| formula | symmetry | case | functional | result | experiment |
|---|---|---|---|---|---|
| cubic silicon nitride | - | (100) slab, outermost layer a half-occupied layer of Si, subsurface Si₂N₄, from the bulk band edges | hybrid DFT (HSE06) | surface EA 2.82 eV | Si3N4 (amorphous): surface electron affinity 2.1 eV |
| MnTaWO₆ | P4₂nm, no. 102 | - | r2SCAN+U | highest spin moment in any atom-centred sphere 4.13 μ_B; altermagnetic stabilisation energy, min E_other − min E_AM -17 meV per magnetic atom | - |
| Sr3MnN3 | Cmcm | at 300 K | DFT (r2SCAN) | median mean free path of heat-carrying phonons 36 nm; κ-weighted median phonon speed 2.5 km s⁻¹; median lifetime of heat-carrying phonons 11 ps | - |
| epsilon-indium sulphide | - | - | DFT (r2SCAN) | bandgap temperature coefficient dE_g/dT at 300 K -0.58 meV/K; band gap ZPR -136 meV; vibrational correction to the energy gap at 300 K including zero-point motion -249 meV; E_g(300 K) − E_g(0 K) -113 meV; average electronic dielectric constant 7.90 | In2S3 (I41/amd): electronic permittivity 6.5 |
| HfSi(110)/Ca₂Sn(001) | - | - | r2SCAN+rVV10 | shortest interfacial contact distance 2.70 angstrom; interface dipole potential step ΔV 0.98 eV | - |
| trirutile LiNbWO₆ | - | - | hybrid DFT (HSE06) | theoretical E_g^dir 3.96 eV; bandgap calculated with spin–orbit coupling (SOC) 3.87 eV; theoretical smallest direct gap including spin–orbit coupling (SOC) 3.96 eV | - |
| CeGdCu₂O₂Se₂ | P4mm, no. 99 | - | hybrid DFT (HSE06) | theoretical E_g^dir 2.39 eV | - |
| YMn₄B₄ | P2/c, no. 13 | - | DFT (r2SCAN) | elastic stiffness constant C11 278 GPa; elastic stiffness constant C12 36.9 GPa; elastic stiffness constant C13 120 GPa; elastic stiffness constant C22 471 GPa; elastic stiffness constant C23 27.8 GPa; elastic stiffness constant C33 316 GPa | - |
| GaSi₂HS | R3m, no. 160 | - | r2SCAN+rVV10 | zz component of the Ga electric-field-gradient tensor in its principal axis system -9.19 ×10²¹ V/m²; (V_xx − V_yy)/V_zz at the Ga site 0.00; unsigned quadrupole coupling constant (QCC) of Ga 38.0 MHz; highest nuclear quadrupole resonance frequency of gallium 19.0 MHz; zz component of the H electric-field-gradient tensor in its principal axis system 1.38 ×10²¹ V/m²; (V_xx − V_yy)/V_zz at the H site 0.00 | - |
| kravtsovite (PdAg₂S) | - | - | Boltzmann equation in r2SCAN | mean relative spectral width of the phonon modes at 300 K from Boltzmann transport theory at the r²SCAN level 11.62 % | - |
| GdYAg₂O₄ | P-3m1, no. 164 | - | DFT (r2SCAN) | zz component of the Y electric-field-gradient tensor in its principal axis system 12.3 ×10²¹ V/m²; (V_xx − V_yy)/V_zz at the Y site 0.00 | - |
| Ni(VO)₂(PO₄)₂ | P2₁/c, no. 14 | - | r2SCAN+U | mean atoms-in-molecules (AIM) basin volume for Ni 8.9 Å3; mean atoms-in-molecules (AIM) basin volume for V 7.2 Å3; mean atoms-in-molecules (AIM) basin volume for P 2.7 Å3; mean atoms-in-molecules (AIM) basin volume for O 14.0 Å3 | - |
| barium magnesium pyrophosphate | P2₁/c, no. 14 | T = 300 K | DFT (r2SCAN) | phonon frequency below which 50% of the heat is carried 48 cm^-1 | - |
| YVO4 | P4/nbm | - | hybrid DFT (HSE06) | theoretical bandgap energy 3.76 eV | YVO4 (I41/amd): band gap 3.5 eV (host of activated phosphor) |
| CaCuGe₂ | Cmcm, no. 63 | - | DFT (r2SCAN) | V/N 19.1 Å3/atom | - |
| cobalt(II) pyrophosphate | P2₁/c, no. 14 | - | r2SCAN+U | specific heat capacity at constant volume c_V (T = 298 K) 0.620 J/g·K | - |
| YZrRh | Pmmn | - | DFT (r2SCAN) | mean atoms-in-molecules (AIM) basin volume for Y 17.0 Å3; mean atoms-in-molecules (AIM) basin volume for Zr 19.3 Å3; mean atoms-in-molecules (AIM) basin volume for Rh 30.7 Å3 | - |
| MgZrIr₂ | P4/mmm, no. 123 | - | DFT (r2SCAN) | reflectivity for light of wavelength 450 nm 44 %; reflectivity for light of wavelength 550 nm 55 %; reflectivity for light of wavelength 633 nm 61 %; reflectivity for light of wavelength 650 nm 61 % | - |
| Mn₂(PO₄)(P₂O₇) | P-1, no. 2 | - | r2SCAN+U | average Mn Bader charge 2.05 e; average P Bader charge 3.89 e; average O Bader charge -1.43 e | - |
| Sr₃SbSe₄ | I4/mmm, no. 139 | - | r2SCAN+rVV10 | colour parameter L* 57; a* (CIELAB colour) 45; b* coordinate in CIELAB colour space 18; colour coordinate C* (CIELAB) 49 | - |
| wurtzite zinc(II) oxide | P6₃mc, no. 186 | - | DFT (r2SCAN) | frequency of the strongest IR mode 398 cm^-1; infrared intensity I_IR of the strongest IR-active phonon 663 km/mol; sum of IR intensities 1010 km/mol; frequency of the highest polar LO mode 567 cm^-1 | zone-centre LO phonon 580 cm⁻¹ (wurtzite, A1, bulk) |
| CaMg₃Se₄ | Cm, no. 8 | [010] axis strained by -3.6%, remaining dimensions unchanged | DFT (r2SCAN) | ε_s 6.6 | - |
| V₂P₄S₁₃ | P-1, no. 2 | - | r2SCAN+rVV10 | density ρ 2.41 g/cc; energy above the lowest-energy combination of other phases -14 meV per atom; cohesion energy 3.89 eV per atom | - |
| Co₂AgNi₅ | P2, no. 3 | +1.5% biaxial strain parallel to (001), zero out-of-plane strain | DFT (r2SCAN) | DOS within ~0.2 eV of E_F 0.974 states/eV per atom; spin polarization ratio near the Fermi energy -71.22 %; maximum site-projected spin moment 2.027 μ_B; strain energy 6.623 meV per atom; average in-plane stress (σ_xx + σ_yy)/2 (tensile > 0) 6.285 GPa | - |
| thallous fluoride | Pbcm, no. 57 | (100) slab, outermost layer Tl, subsurface F, from the bulk band edges | r2SCAN+rVV10 | surface ionisation energy 5.83 eV | - |
| BaInCl₃ | P2₁/m, no. 11 | - | r2SCAN+rVV10 | DOS effective mass m_d* of the conduction band 3.0 m0; 300 K effective density of conduction-band states N_C 1.3e+20 cm^-3; spacing of the two lowest CBs 0.29 eV; m_h 4.6 m0; density-of-states mass m_d* for holes 4.9 m0; effective DOS N_v (T = 300 K) 2.7e+20 cm^-3 | - |
| C22H22Cl2S2 | P-1 | - | r2SCAN+rVV10 | modulus of rigidity (G) 4.8 GPa; Young's modulus 12.7 GPa; Poisson ratio (ν) 0.34; density ρ 1.53 g/cc; incompressibility K 12.4 GPa; universal anisotropy index (5G_V/G_R + K_V/K_R − 6) 3.4 | - |
| TiW | Cmmm, no. 65 | - | DFT (r2SCAN) | V/N 16.0 Å3/atom | - |
| MgAgCu₂ | P4/mmm, no. 123 | with the lattice vectors of MgRhCu₂ | DFT (PBEsol) | ab-plane electron-phonon resistivity at 300 K 2.908 μΩ cm; c-axis resistivity due to electron-phonon scattering at 300 K 3.387 μΩ cm; electron-phonon coupling constant λ 0.177; electron mean free path λ (300 K) 25.46 nm | - |
| NiCrO(PO₄) | C2/c, no. 15 | - | r2SCAN+U shifted to the HSE06 gap | lowest photon energy with direct absorption coefficient α_dir ≥ 1 μm⁻¹ 4.73 eV; theoretical E_onset − E_g 0.76 eV; lowest photon energy with direct absorption coefficient α_dir ≥ 10 μm⁻¹ 5.14 eV; 589 nm absorption coefficient due to k-conserving transitions 0.00 per μm; limiting efficiency of a 0.5-micrometre-thick solar cell based on the direct absorption spectrum 0.0 % | - |
| Ba₂PdPaS₅ | Cmc2₁, no. 36 | - | r2SCAN+rVV10 | 5p orbital population per Ba atom (occupied states) 6.0; centre of gravity of the occupied Ba 5p states with respect to the Fermi energy -12.72 eV; 4d orbital population per Pd atom (occupied states) 9.0; centre of gravity of the occupied Pd 4d states with respect to the Fermi energy -2.65 eV; 6d orbital population per Pa atom (occupied states) 2.8; 5f orbital population per Pa atom (occupied states) 1.7 | - |
| BaSr₂CaSe₄ | P2/m, no. 10 | T = 300 K | r2SCAN+rVV10 | phonon frequency below which 50% of the heat is carried 51 cm^-1; phonon frequency below which 90% of the heat is carried 101 cm^-1 | - |